Calculated properties

Compound  Space group  Case  Functional  Volume [Å³/atom]
Li2TlI3  P-4m2  at 4 GPa  HSE06 hybrid DFT  29.4